Computed values

Ba₃Ge₂B₆O₁₆ in P1̄, #2, for T = 600 K by r²SCAN → lattice heat conductivity 1.3 W m⁻¹ K⁻¹, isotope-pure lattice thermal conductivity (LTC) 1.3 W m⁻¹ K⁻¹, κ_lat (grain size 100 nm) 1.2 W m⁻¹ K⁻¹, lattice thermal diffusivity 0.44 mm²/s, isochoric heat capacity per unit volume 2.94 MJ/(m³ K), heat-capacity-weighted anharmonic phonon linewidth as a percentage of frequency 5.9